Ba16CuZn3Ga4N16 (space group #2) was studied in optB86b-vdW, where its magnetization M equals 0.00 μ_B/atom. ScPt2In (space group #225) was studied in r2SCAN, where its magnetization M equals 0.00 μ_B/atom. TiCoAl2 (space group P4/mmm) was studied in r2SCAN, where its magnetization M equals 0.00 μ_B/atom. Zr3Zn3Ga2 (space group #63) was studied in r2SCAN, where its magnetization M equals 0.07 μ_B/atom. Within r2SCAN, Na2CaGdF8 (space group #119) is found to have a magnetization M of 0.50 μ_B/atom. Within r2SCAN, Fe5Co3 (space group #127) is found to have a magnetization M of 2.40 μ_B/atom. Within revTPSS, HfRh3 (space group #221) is found to have a magnetization M of 0.00 μ_B/atom. La10Bi8O27 (space group #1) was studied in r2SCAN, where its magnetization M equals 0.00 μ_B/atom.